According to r2SCAN, Ba2Pt3RhO12 (R-3m) (remark: metallic, and in good metals electrons carry most of the heat) has a K/μ of 2.21, a longitudinal elastic wave velocity (vl) of 5.20 km/s, a transverse acoustic velocity of 2.76 km/s, a vm of 3.09 km/s, a θD of 384 K and a glass limit of κ_lat of 1.0 W/mK. According to r2SCAN+rVV10, tetragonal tungsten oxytetrachloride (WOCl4) (I4) has a K/μ of 1.45, a longitudinal elastic wave velocity (vl) of 2.74 km/s, a transverse acoustic velocity of 1.64 km/s, a vm of 1.82 km/s, a θD of 190 K and a glass limit of κ_lat of 0.41 W/mK. At the r2SCAN level, cubic CaTl3 intermetallic (Pm-3m) (remark: metallic, and in good metals electrons carry most of the heat) shows a K/μ of 2.42, a longitudinal elastic wave velocity (vl) of 2.44 km/s, a transverse acoustic velocity of 1.26 km/s, a vm of 1.41 km/s, a θD of 138 K and a glass limit of κ_lat of 0.30 W/mK. At the r2SCAN level, Y4IrSeS2 (P2/m) (remark: metallic, and in good metals electrons carry most of the heat) shows a K/μ of 1.92, a longitudinal elastic wave velocity (vl) of 4.61 km/s, a transverse acoustic velocity of 2.56 km/s, a vm of 2.85 km/s, a θD of 298 K and a glass limit of κ_lat of 0.67 W/mK.